DFT results

Within DFT (LDA), AlSb [F-43m, No. 216] is found to have a volume of the unit cell (8 atoms) of 230.5 Å³.

LuTi2Ga4 [I4/mmm] was studied in hybrid DFT (HSE06), where its volume of the unit cell equals 242.2 Å³ and its number of formula units Z equals 2.

Li4CaTe3 [R-3m] was studied in DFT (PBE), where its volume of the unit cell (hexagonal axes, 24 atoms) equals 610.1 Å³.

VNi2Pd [I4/mmm] was studied in DFT (r2SCAN), where its volume of the unit cell (8 atoms) equals 96.80 Å³ and its volume per atom equals 12.10 Å³.